First-principles data

Crystal & Symmetry & System & Method & Thermopower S with 1e+18 carriers/cm³ at 600 K [μV K⁻¹] & Thermopower S with 1e+19 carriers/cm³ at 600 K [μV K⁻¹] & Thermopower S with 1e+20 carriers/cm³ at 600 K [μV K⁻¹] \\
\hline
LiCa4B3N6 & Im-3m & electrons & HSE06 with spin–orbit coupling & -468 & -274 & -107 \\